Calculated properties

| formula | space group | case | functional | result |
|---|---|---|---|---|
| W$_{x}$V$_{1-x}$S$_{2}$ (x = 0.75) | R3m, #160 | random solid solution | r²SCAN+rVV10 | mean sizes of spin moments in atomic spheres (V) 0.41 μB |
| AsFO$_{4}$Ti | C2/c, #15 | p-type carriers | HSE06 + spin-orbit coupling | Seebeck coefficient at 900 K (doping 1e+18 per cm³) 816 μV/K; Seebeck coefficient at 900 K (doping 1e+19 per cm³) 618 μV/K; Seebeck coefficient at 900 K (doping 1e+20 per cm³) 421 μV/K; Seebeck coefficient at 900 K (doping 1e+21 per cm³) 234 μV/K |